DFT results

orthorhombic WO2Cl2 (Pmc2_1, no. 26), under biaxial strain of -1% in the (100) plane | r²SCAN+rVV10 | lowest optical phonon frequency at Γ (imaginary shown as negative): 49.40 1/cm
hexagonal BaCo2Ga3Al6 (P6/mmm, no. 191) | r²SCAN | cell volume per atom: 17.7 Å^3/atom
rhombohedral Co3BeSi4 (R-3m, no. 166) | r²SCAN | cell volume per atom: 11.5 Å^3/atom
tetragonal MoCo5Ga4 (P4/mmm, no. 123) | r²SCAN | cell volume per atom: 12.0 Å^3/atom
melt-quenched amorphous Al2O3–SiO2–Ta2O5 (48.8 mol% Al2O3, 37.4 mol% SiO2, 13.8 mol% Ta2O5) | r²SCAN+rVV10 (remark: a learned potential made the glass; this method failed its lab check; its conductivities tend to be low) | κAF(600 K): 1.14 W/mK
tetragonal KMnTe2 (I-4m2, no. 119) | r²SCANh | cell volume per atom: 34.1 Å^3/atom
2H-TaS2 | r²SCAN+rVV10 shifted to the HSE06 gap | refractive index in the long-wavelength limit: 5.23 | high-frequency relative permittivity: 27.4 | index of refraction n for 589 nm light: 2.68 | long-wavelength birefringence: 2.925 | birefringence (λ = 589 nm): 0.874 | lowest photon energy with direct absorption coefficient α_dir ≥ 1 μm⁻¹: 0.47 eV
rhombohedral KRaY(BO3)2 (R3m, no. 160) | r²SCAN | electron effective mass in the ab plane: 0.54 m_0 | effective electron mass in the c direction: 0.38 m_0
tetragonal TiPt6Pd (P4/mmm, no. 123), under biaxial strain of -1% in the (001) plane | GGA-PBEsol (remark: without LO-TO splitting) | maximum zone-center phonon frequency (no LO-TO splitting): 212 1/cm
tetragonal Ag7Al (P4/mmm, no. 123) | LDA (remark: doubtful) | density of states within about 0.4 eV of the Fermi energy: 0.301 states/eV per atom
rhombohedral In2Ga3P3Sb2 (R3m, no. 160) | r²SCAN | formation enthalpy: -0.26 eV atom⁻¹
L12 TiIr3 (Pm-3m) | r²SCAN | density of states at the Fermi level with spin-orbit coupling: 0.67 per eV per atom | cohesive energy with SOC: 6.73 eV atom⁻¹
trigonal SnSb4Se7 (P-3m1, no. 164) | r²SCAN+rVV10 | Vzz at the Sn nucleus: -0.52 ×10²¹ V/m² | EFG asymmetry (Sn): 0.00
tetragonal CsCo2P2 (I4/mmm, no. 139) | RPA@r²SCAN (remark: doubtful: it includes the strain energy of another functional's geometry) | formation enthalpy: -0.51 eV atom⁻¹
tetragonal Ta4CoCu (P4/mcc, no. 124) | r²SCAN | cell volume per atom: 15.7 Å^3/atom
cubic Ni6Zn2B (Fm-3m, no. 225) | r²SCAN | shear modulus G: 64.1 GPa | Young's modulus: 174 GPa | Poisson's ratio σ: 0.35 | mass density: 8.55 g/cm^3 | bulk modulus: 197 GPa | elastic anisotropy (universal index): 0.32
Hf3Zr3MnBi2 (P-62m) | r²SCAN | cell volume per atom: 22.2 Å^3/atom
Sr3Sb2 (I-42d) | r²SCAN+rVV10 | mean atoms-in-molecules (AIM) basin volume for Sr: 23.1 Å^3 | mean atoms-in-molecules (AIM) basin volume for Sb: 58.9 Å^3
orthorhombic Li2SrAsH (100) (Cmcm, no. 63), 4.2 Å thick film | GGA-PBEsol | surface ionization energy: 3.49 eV
hexagonal Sc6TcTl2 (P-62m, no. 189) | r²SCAN | real part of the dielectric function at 633 nm: -0.91 | imaginary part of the dielectric function at 633 nm: 12
tetragonal CaNb2Ir2 (I4/mmm, no. 139) | GGA-PBEsol | intrinsic resistivity at 300 K: 19.7 uOhm cm
tetragonal Fe6Cu3PdNi2 (P4/mmm, no. 123), under biaxial strain of -2.25% in the (001) plane | HISS | computed energy gap: 0.00 eV
tetragonal K2ScSi4O10F (I4/m, no. 87), holes | HSE06 + spin-orbit coupling | (PF/τ)_max (300 K): 8.9 ×10¹⁰ W/(m K² s) | (PF/τ)_max (600 K): 10 ×10¹⁰ W/(m K² s) | (PF/τ)_max (900 K): 9.9 ×10¹⁰ W/(m K² s)
tetragonal Cu4ZrSe4 (I-42m, no. 121) | r²SCAN | max. EO coefficient rij: 3.03 pm/V | (n³r)_max: 76.7 pm/V | max. EO figure of merit n³r/εr (εr parallel to the field): 7.92 pm/V
monoclinic C3H5AuFN (P2_1/m, no. 11) | HSE06+BSE | lowest direct exciton binding energy: 1.762 eV | EX (lowest bright state): 3.354 eV | n_BSE(589 nm): 1.874
rhombohedral BaNiSn6 (R-3m, no. 166) | r²SCAN (remark: metallic, and in good metals electrons carry most of the heat) | ratio of bulk to shear moduli (K/G): 2.44 | longitudinal speed of sound: 3.55 km s⁻¹ | transverse speed of sound: 1.83 km s⁻¹ | mean sound velocity vm: 2.04 km s⁻¹ | θ_Debye: 200 K | glass limit of κ_lat: 0.43 W/mK
monoclinic AgSbSO2F6 (P2_1/c, no. 14) | r²SCAN | number of 4d electrons per silver atom in filled states: 9.9 | Ag 4d-band center vs. VBM (occupied states): -0.33 eV | number of 5s electrons per antimony atom in filled states: 0.6 | Sb 5s-band center vs. VBM (occupied states): -9.30 eV | number of 5p electrons per antimony atom in filled states: 0.8 | Sb 5p-band center vs. VBM (occupied states): -6.17 eV
tetragonal TiNb7 (I4/mmm, no. 139) | r²SCAN | formation enthalpy: 0.02 eV atom⁻¹
triclinic C16H22N2 (P-1, no. 2) | r²SCAN+rVV10 | shear modulus G: 5.3 GPa | Young's modulus: 14.0 GPa | Poisson's ratio σ: 0.32 | mass density: 1.26 g/cm^3 | bulk modulus: 12.4 GPa | elastic anisotropy (universal index): 7.5
rhombohedral LiPbCl3 (R3c, no. 161) | r²SCAN+rVV10 | mass density: 4.49 g/cm^3 | ΔE vs. competing phases: 36 meV per atom | crystal binding energy relative to isolated atoms: 3.42 eV atom⁻¹
trigonal PtNiCuAl3 (P3m1, no. 156), +2.4% [1-100] uniaxial strain | SOGGA11 (remark: doubtful) | E_strained − E_unstrained: 1.731 meV per atom
PdPt2Bi4 (C2/m) | r²SCAN+rVV10 | imaginary part of the interband dielectric function at 3 eV: 11 | imaginary part of the interband dielectric function at 5 eV: 6.2